At the r2SCAN level, AlRhF₆ (R-3, #148) (T = 300 K) shows a phonon frequency below which 50% of the heat is carried for a grain size of 100 nm of 105 cm^-1 and a phonon frequency below which 90% of the heat is carried for a grain size of 100 nm of 275 cm^-1.
According to r2SCAN, Ti₅MnCo₄ (P4/mmm, #123) has an average Bader volume per Ti atom of 9.8 Å^3, an average Bader volume per Mn atom of 16.2 Å^3 and an average Bader volume per Co atom of 16.7 Å^3.
According to r2SCAN+rVV10, TiV₃C₃ (R3m, #160) has a theoretical bandgap of 0.00 eV.
According to r2SCAN+rVV10, CaLaTe2 (R-3m) has a ρλ along the worst axis of 28.1 ×10⁻¹⁶ Ω m².
At the r2SCAN level, a neutral Al vacancy in AgHg₂AlS₄ (I-42m, #121) (Al-rich conditions) shows a formation energy before relaxation of 6.71 eV and a change in total magnetic moment of 1 μ_B.
At the r2SCAN level, BaSrCaAg (P4mm, #99) shows a (Vxx − Vyy)/Vzz at the Ca site of 0.00.
At the r2SCAN level, ordered Cd₀.₈₇₅Zn₀.₁₂₅Te (100) (F-43m, #216) shows a surface energy γ of 0.35 J m-2.
According to r2SCAN, Na₂Ti₂As₂O (I4/mmm, #139) has a hole effective mass in the ab plane of 0.93 m0 and an effective hole mass along the crystallographic c axis of 4.5 m0.
At the PBEsol level, Cu incorporated on the Hg sublattice in Cd₂Hg₂SeTe₃ (Pmm2, #25) (1/8 substitution) shows a theoretical E_LUMO − E_HOMO of 0.000 eV.
At the r2SCAN level, LaCu2Ga (P63/mmc) shows an interband ε2 at 0.5 eV of 69, an interband ε2 at 0.75 eV of 34, an interband ε2 at 1 eV of 25, an interband ε2 at 1.25 eV of 23, an interband ε2 at 1.5 eV of 23 and an interband ε2 at 2 eV of 15.
According to r2SCAN, SrCa₂Ga (Cmcm, #63) has a saturation magnetization of 0.075 T and a spin polarization at the Fermi level of 58 %.
According to PBEsol, Hf2Cu2PbSiAs2 (P-4m2) (on the lattice of Hf2Cu2GeSiAs2) has a DOS within ~0.2 eV of EF of 0.132 states/eV per atom, a modulus of rigidity (Hill average) of 88.08 GPa, a VRH Young's modulus of 226.1 GPa, an elastic tensor component C11 of 299.6 GPa, an elastic tensor component C12 of 148.3 GPa and an elastic tensor component C13 of 117.3 GPa.
At the r2SCAN level, Sr₃Ge₄P₆ (P2₁/m, #11) shows an optical dielectric constant calculated with r2SCAN of 9.31.
At the PBEsol level, Mn incorporated on the Hf sublattice in HfTi₄Al₂C₃ (R3m, #160) (1/4 substitution) shows a substitution energy of 1.21 eV.
According to HSE06, Cs₂UO₂(NO₃)₄ (P2₁/c, #14) has a theoretical minimum direct band gap of 4.04 eV.
According to HSE06, Ag2B2Se3S (C2) has an enthalpy of formation of -0.19 eV per atom.
At the HSE06 with spin–orbit coupling level, electron transport in Na₂GeS₃ (P2₁/c, #14) shows a maximum PF/τ at 300 K with a Seebeck coefficient of at least 100 μV/K in magnitude of 2.9 ×10¹⁰ W/(m K² s).
According to PET-OMAD-S (machine-learned potential), Y₂WMoSi₂C (Cm, #8) (uniaxial strain ∥ [001]: +2%) has a cell volume per atom of 17.2 Å³ per atom.
At the r2SCAN+rVV10 level, a small electron polaron in ordered Hg₀.₇₅Cd₀.₂₅S (Pmn2₁, #31) (remark: no self-trapped carrier was found) shows a stabilisation energy of the self-trapped state of 0.00 eV.
According to r2SCAN, Zr9Mo4O3 (P63/mmc) (at 600 K) (remark: metallic, and in good metals electrons carry most of the heat; the lattice part leaves out scattering by electrons, so may be too high) has an intragranular κ_lat along the a axis (grain size 100 nm) of 3.1 W m-1 K-1, a b-axis lattice thermal conductivity of a single 100 nm grain of 3.1 W m-1 K-1 and a single-grain lattice thermal conductivity κl (c axis, 100 nm grain) of 4.2 W m-1 K-1.
According to r2SCAN, Bi₄Nb₂O₁₁ (P-1, #2) has a n(Bi 6s) per atom summed over filled states of 1.8, a mean energy of the filled bismuth 6s states measured from the valence band edge of -8.14 eV, a n(Bi 6p) per atom summed over filled states of 1.3, a mean energy of the filled bismuth 6p states measured from the valence band edge of -3.69 eV, a n(Nb 4d) per atom summed over filled states of 2.5 and a mean energy of the filled niobium 4d states measured from the valence band edge of -3.92 eV.
At the r2SCAN+rVV10 with HSE06 band edges level, a P6₃mc MoN(11-20) contact on Fddd Ag₂SO₄(001) (remark: this method failed a lab check: a barrier's change between two metals on one substrate) shows an n-SBH of 0.94 eV and a p-SBH of 2.22 eV.
At the PBEsol level, Rh₇In (Fm-3m, #225) shows a DOS within ~0.2 eV of EF of 1.035 states/eV per atom, a modulus of rigidity (Hill average) of 137.2 GPa, a VRH Young's modulus of 349.9 GPa, an elastic tensor component C11 of 383.7 GPa, an elastic tensor component C12 of 197.9 GPa and an elastic tensor component C44 of 178.1 GPa.
According to r2SCAN with spin–orbit coupling, Tl₂Cu₂ZrSe₄ (C2/m, #12) has a valence-band spin splitting Δv of 0.00 meV, a valence-band spin-splitting coefficient α of 0.00 eV Å, a spin splitting ΔCB of 0.00 meV and a conduction-band spin-splitting constant α of 0.00 eV Å.